First-principles data

In$_{4}$Pd$_{4}$Ti$_{3}$ZrLi$_{4}$ (No. 215), temperature: 300, mass of: Zr, mass: 47.9
functional: Boltzmann equation in PET-MAD, on a structure that the potential relaxed and DFT didn't, with Zr's mass set to 47.9
mean lattice thermal conductivity at 300 K by the Boltzmann equation in a learned potential, with one element's mass changed: 3.43 W/(m K)
lattice thermal conductivity in its best direction at 300 K by the Boltzmann equation in a learned potential, with one element's mass changed: 3.43 W/(m K)
lattice thermal conductivity in its worst direction at 300 K by the Boltzmann equation in a learned potential, with one element's mass changed: 3.43 W/(m K)
ratio of the best direction's lattice thermal conductivity to the worst's at 300 K by the Boltzmann equation in a learned potential, with one element's mass changed: 1.00
mean lattice thermal conductivity with one isotope of each element at 300 K by the Boltzmann equation in a learned potential, with one element's mass changed: 3.47 W/(m K)
mean width of the phonons, as a share of their frequency, at 300 K by the Boltzmann equation in a learned potential, with one element's mass changed: 1.55 %